Computed values

| crystal | symmetry | case | functional | remark | result |
|---|---|---|---|---|---|
| crystalline NbZrN2 on amorphous Al2O3 with 7 O/nm² between them | - | - | r²SCAN with HSE06 band edges | a learned potential made the glass; doubtful | Φ$_{Bp}$ 3.064 eV |
| BSe | R3m | sheet, 1 layer | TASK | - | surface ionisation energy 5.73 eV |
| RbRhVCl$_{6}$ | No. 149 | - | r²SCAN+U+rVV10 | - | electron effective mass m* 10.00 m0 |
| La$_{2}$AsBi | No. 166 | - | PBEsol | - | min. optical phonon freq. at Γ (imag. as negative) 91.36 cm⁻¹ |
| α-MoSi2 | I4/mmm | dilute Sn solute | r2SCAN | it replaces Si; with a chemical potential of -0.55 eV for the replaced atom | solution energy relative to the elemental solute 1.56 eV |
| Sc$_{2}$Ru$_{3}$Al$_{2}$ | No. 12 | - | r2SCAN | - | spectral reflectance R(λ) at 450 nm 50 %; spectral reflectance R(λ) at 550 nm 54 %; spectral reflectance R(λ) at 633 nm 55 %; spectral reflectance R(λ) at 650 nm 55 % |
| K$_{3}$Er$_{2}$BiTe$_{6}$ | No. 12 | - | r²SCAN+rVV10 | 4f levels left out | energy above the convex hull 3 meV atom⁻¹; density ρ 5.64 g/cc; ΔH$_{f}$ (incl. SOC) -1.302 eV atom⁻¹ |
| magnesium hafnate (MgHfO$_{3}$) | No. 161 | conduction-band electrons | HSE06 with spin–orbit coupling | - | thermoelectric power at 600 K and a carrier density of 1e+18 cm⁻³ -775 uV/K; thermoelectric power at 600 K and a carrier density of 1e+19 cm⁻³ -577 uV/K; thermoelectric power at 600 K and a carrier density of 1e+20 cm⁻³ -385 uV/K; thermoelectric power at 600 K and a carrier density of 1e+21 cm⁻³ -213 uV/K |